Calculated properties

formula	space group	case	functional	remark	result
tetragonal Ag2CaBa	P4/mmm	-	r2SCAN meta-GGA	-	N_5d(E_F) of Ba in states/(eV·Ba atom) 1.12; N_3d(E_F) of Ca in states/(eV·Ca atom) 0.61; N_4d(E_F) of Ag in states/(eV·Ag atom) 0.030
Y3ScS6	R-3	-	r2SCAN meta-GGA	-	elastic stiffness C11 113 GPa; elastic stiffness C12 48.4 GPa; elastic stiffness C13 57.7 GPa; elastic stiffness C33 97.4 GPa; elastic stiffness C44 26.8 GPa; elastic stiffness C14 -2.8 GPa
NaZnSiO3(OH)	P212121	-	r2SCAN meta-GGA	-	calculated direct band gap 4.10 eV
Y3Pt4Ge4	Immm	-	r2SCAN meta-GGA	-	number of electrons in occupied 4d states per Y atom 2.1; normalized first moment of the occupied Y 4d projected density of states about E_F -2.98 eV; number of electrons in occupied 5d states per Pt atom 9.0; normalized first moment of the occupied Pt 5d projected density of states about E_F -3.83 eV; number of electrons in occupied 4s states per Ge atom 1.4; normalized first moment of the occupied Ge 4s projected density of states about E_F -9.44 eV
orthorhombic Ti3O3N2	Cmcm	S-for-N substitution	HSE06 hybrid DFT	further charges may be stable	(+/0) donor level above the valence band 2.72 eV; (+/0) donor level below the conduction band 0.01 eV
orthorhombic SnBa3Br2	Immm	-	PET-OMat-S (machine-learned potential)	-	wavenumber of the lowest-lying optical phonon at the Brillouin zone centre (negative if imaginary) 43.42 cm-1
orthorhombic MnLuFrSe3	Cmcm	-	r2SCAN+rVV10 shifted to the HSE06 gap	-	energy at which direct absorption first reaches 1 per micrometre 3.25 eV; calculated absorption onset energy minus bandgap 0.19 eV; energy at which direct absorption first reaches 10 per micrometre 3.33 eV; absorption coefficient at 589 nm from direct transitions 0.00 per μm; ideal solar cell efficiency for a 0.5 μm thick absorber with direct absorption only 2.6 %
cubic AlTl2LiCl6	Fm-3m	-	r2SCAN meta-GGA	-	shortest Al–Cl distance 2.33 Å; shortest Li–Cl distance 2.56 Å; shortest Tl–Cl distance 3.46 Å